DFT results

Q: What does r2SCAN give for rhombohedral Cs2AlU3O12 (space group R-3m, #166)?
A: The CIE 1976 lightness is 42, the color coordinate a* is 0.00, the CIE 1976 b* coordinate is -10 and the CIELAB chroma C* is 10.

Task: estimate the r2SCAN result for tetragonal CaScAu4 (space group P4/mmm, #123).
Answer: CIE 1976 lightness 75, color coordinate a* -7, CIE 1976 b* coordinate 6 and CIELAB chroma C* 9

Q: What does r2SCAN give for tetragonal SrZnAs2 (space group I4/mmm, #139)?
A: The CIE 1976 lightness is 54, the color coordinate a* is 8, the CIE 1976 b* coordinate is -12 and the CIELAB chroma C* is 14.

Q: What does r2SCAN give for hexagonal BaGe3 (space group P6_3/mmc, #194)?
A: The CIE 1976 lightness is 78, the color coordinate a* is -1, the CIE 1976 b* coordinate is -1 and the CIELAB chroma C* is 1.

Q: What does r2SCAN give for cubic Li2AgIn (space group F-43m, #216)?
A: The CIE 1976 lightness is 95, the color coordinate a* is -8, the CIE 1976 b* coordinate is 25 and the CIELAB chroma C* is 26.

Q: What does r2SCAN give for Rh5ZnGa6 (space group Immm)?
A: The CIE 1976 lightness is 74, the color coordinate a* is 0.00, the CIE 1976 b* coordinate is -3 and the CIELAB chroma C* is 3.

Task: estimate the r2SCAN result for tetragonal La2Ru3RhSi4 (space group P-4m2, #115).
Answer: CIE 1976 lightness 74, color coordinate a* -3, CIE 1976 b* coordinate 6 and CIELAB chroma C* 7

Task: estimate the r2SCAN result for orthorhombic Nb3SiN (space group Cmcm, #63).
Answer: CIE 1976 lightness 79, color coordinate a* -2, CIE 1976 b* coordinate -1 and CIELAB chroma C* 2

Q: What does r2SCAN give for monoclinic DyNi2B2 (space group C2/c, #15)?
A: The CIE 1976 lightness is 76, the color coordinate a* is -3, the CIE 1976 b* coordinate is 6 and the CIELAB chroma C* is 6.

Task: estimate the r2SCAN result for tetragonal Ta2WFe (space group P4/mmm, #123).
Answer: CIE 1976 lightness 80, color coordinate a* -1, CIE 1976 b* coordinate 0.00 and CIELAB chroma C* 1

Q: What does r²SCAN+rVV10 give for monoclinic Y6SbAs2Se3 (space group C2/m, #12)?
A: The CIE 1976 lightness is 53, the color coordinate a* is -1, the CIE 1976 b* coordinate is -13 and the CIELAB chroma C* is 13.